DFT results

| formula | symmetry | case | experimental value | functional | remark | result |
|---|---|---|---|---|---|---|
| CaCu₂Zr | P4/mmm | - | - | r²SCAN | - | density of electronic states at εF 0.68 per eV per atom |
| ZnTe | - | Fe migration by the interstitial mechanism, zinc-blende, charge 0, unpaired electrons: 2 | - | HSE | The search reached its limit of time before it had tried every likely hop, so a lower path is likelier than usual; By HSE06's final energies the form with 4 unpaired electrons is 0.06 eV lower, but its own barrier failed a test; this method missed its lab check | 3D migration barrier 0.74 eV |
| GaAl3O6 | R-3 | at 600 K | - | r²SCAN | - | cubic anharmonic force as a percentage of the harmonic force at classical thermal displacements 16; percentage of the inverse lifetime of heat-carrying phonons due to four-phonon collisions 6; Wigner coherence term as a percentage of total κL 15 |
| alpha-quartz O₂Si | - | P-Mg pair (P_Si–Mg_Si) | - | r²SCAN | the host may rearrange around Mg_Si–P_Si(+2); the host may rearrange around Mg_Si(+1); a lower state of Mg_Si(+1) may be missing | pairing energy (> 0 is attractive) for Mg_Si[+] + P_Si[+] ⇌ (Mg_Si–P_Si)[2+] 0.35 eV |
| Au₂C₃N₃Sc₈ | P3̄m1 | - | - | r²SCAN | - | wavelength of the dip in R(λ) 410 nm; dip reflectance 26 % |
| Ti3NbAl3 | P63/m | - | - | r²SCAN | - | average Bader volume per Ti atom 13.8 Å³; average Bader volume per Nb atom 21.3 Å³; average Bader volume per Al atom 17.2 Å³ |
| VNi12CuZn2 | P4/mmm | (001) surface | - | r²SCAN | - | surface energy per unit area 2.42 J m⁻² |
| C₂Er₂Re | Pnma | - | - | r²SCAN | 4f levels left out | calculated band gap with SOC 0.00 eV |
| Pd₃Rb₂S₆U | Fmmm | - | - | r²SCAN | - | net magnetization 0.076 T |
| Ag₄PtSe₃ | P2₁/c | compare: mixture | - | GGA-PBEsol | - | DFT energy gap at the PBEsol level 0.08 eV |
| AlAsSr | Pnma | - | - | r²SCAN+rVV10 | - | optical reflectivity R at 450 nm 42 %; optical reflectivity R at 550 nm 41 %; optical reflectivity R at 633 nm 39 %; optical reflectivity R at 650 nm 39 % |
| BrCl₃CuGa | P1 | - | - | PBEsol+D3(BJ) | doubtful | hole eff. mass (directional harmonic avg.) 3.145 m_0 |
| Sc₃Si₂Zn₄ | P6̄2m | - | - | r²SCAN | metallic, and in good metals electrons carry most of the heat | electron thermal conductivity ke at 300 K (WF law) 20 W/mK; K/μ 1.31; speed of sound (longitudinal) 6.37 km s⁻¹; sound velocity vT (shear mode) 3.91 km s⁻¹; vm 4.32 km s⁻¹; Debye temperature θD 506 K; theoretical minimum κL 1.2 W/mK |
| Cr₂Si₂Th | I4/mmm | - | - | r²SCAN | - | optical reflectivity R at 450 nm 51 %; optical reflectivity R at 550 nm 50 %; optical reflectivity R at 633 nm 50 %; optical reflectivity R at 650 nm 49 % |
| MoRuNi2 | I-4m2 | - | - | HSE | - | formation energy per atom 0.06 eV per atom |
| Mg2Pd3Sn | Cmmm | - | - | r²SCAN | - | volume 16.5 Å^3/atom |
| Mg₂O₅W | Cmcm | - | - | r²SCAN | - | electron effective mass along the a axis 0.85 m_0; electron mass parallel to the b-axis 2.2 m_0; electron m* (∥ c) 2.5 m_0 |
| S₄Sr₂V | Pnn2 | at 300 kelvin | - | r²SCAN+rVV10 | - | grain-interior phonon thermal conductivity parallel to a at 100 nm grain size 0.62 W/mK; grain-interior phonon thermal conductivity parallel to b at 100 nm grain size 0.59 W/mK; c-axis lattice thermal conductivity of a single 100 nm grain 0.57 W/mK |
| As₂CoCuO₇ | P1 | - | - | r²SCAN+U and HSE06 | signs depend on the cell's orientation | piezoelectric constant e11 -0.87 C/m²; piezoelectric constant e12 -0.14 C/m²; piezoelectric constant e13 -0.67 C/m²; piezoelectric constant e14 0.17 C/m²; piezoelectric constant e15 -0.64 C/m²; piezoelectric constant e16 0.16 C/m² |
| Ni8Ru | I4/mmm | - | - | r²SCAN | - | magnetic moment at the Ru site 1.55 μ_B |
| F₁₂K₂LiRh₃ | R3̄m | - | - | r²SCAN | - | Vzz(K) 0.72 ×10²¹ V/m²; K-site field-gradient asymmetry parameter 0.00; size of the K NMR quadrupolar coupling CQ 1.05 MHz; position of the highest-frequency peak in the potassium NQR spectrum 0.526 MHz; Vzz(Li) 0.029 ×10²¹ V/m²; Li-site field-gradient asymmetry parameter 0.00 |
| GaO | P4₁2₁2 | p-type conduction | - | r²SCAN+SOC | The holes are so heavy that they may hop rather than move in bands, which the calculation assumes | thermoelectric power at 900 K and a carrier density of 1e+18 cm⁻³ 864 μV K⁻¹; thermoelectric power at 900 K and a carrier density of 1e+19 cm⁻³ 666 μV K⁻¹; thermoelectric power at 900 K and a carrier density of 1e+20 cm⁻³ 467 μV K⁻¹; thermoelectric power at 900 K and a carrier density of 1e+21 cm⁻³ 265 μV K⁻¹ |
| In₂S₃ | P2₁/m | - | In2S3 (I41/amd): formation enthalpy -355.8 kJ/mol (298 K) | r²SCAN | - | formation energy per atom -0.73 eV per atom |
| I-42d AgAlSe2(110) on I-42d AgGaSe2(110), fit 3 | - | - | - | r²SCAN+rVV10 with dielectric-dependent hybrid r²SCAN band edges | this method missed its lab check | ΔEv (film relative to the substrate) -0.43 eV; ΔEc (film relative to the substrate) 0.74 eV |